AgCuAl intermetallic [P3m1] | DFT-LDA | unit cell volume: 42.50 Å³ | number of atoms in the cell: 3
HgCdSBr [Cmmm] | HSE06 hybrid DFT | unit cell volume (Z = 8): 928.3 Å³
Mg5Pd2Sn2 intermetallic [Cmce] | r2SCAN meta-GGA | unit cell volume (36 atoms): 750.6 Å³
RuNi2Al3 intermetallic [P4/mmm] | r2SCAN meta-GGA | unit cell volume (6 atoms): 73.92 Å³
NaLaNiRuO6 [P21] | r2SCAN+U | unit cell volume (Z = 2): 232.4 Å³
TiTe2 [P63/mmc] | r2SCAN+D3(BJ) | unit cell volume (Z = 2): 166.9 Å³
Al7P5Sb2 [R3m] | GFN1-xTB (tight binding) | unit cell volume (hexagonal axes, Z = 3): 936.4 Å³
double perovskite Ba2MgWO6 [Fm-3m] | CHGNet 0.3.0 (machine-learned potential) | unit cell volume: 557.3 Å³ | number of formula units Z: 4
hexagonal close-packed iridium | PET-OMat-S (machine-learned potential) | unit cell volume: 29.13 Å³ | number of atoms in the cell: 2
molybdenum dinitride [P-6m2] | r2SCAN+rVV10+SOC | unit cell volume (3 atoms): 28.19 Å³
Ti7BeB8C2 [P-3m1] | r2SCAN meta-GGA | unit cell volume: 171.0 Å³ | number of atoms in the cell: 18
tantalum digermanide [P6222] | HSE06 hybrid DFT | unit cell volume (9 atoms): 143.6 Å³
RbTmO2 [R-3m] | PET-OMat-S (machine-learned potential) | unit cell volume (hexagonal axes): 202.4 Å³ | number of formula units Z: 3
zinc cadmium selenide (ZnCdSe2) [P3m1] | PET-OMAD-S (machine-learned potential) | unit cell volume: 100.8 Å³ | number of formula units Z: 1
tantalum rhenium boride (Ta2ReB2) [P4/mbm] | r2SCAN meta-GGA | unit cell volume: 118.9 Å³ | number of atoms in the cell: 10
AlIn3P2AsSb [P1] | HSE06 hybrid DFT | unit cell volume (8 atoms): 215.8 Å³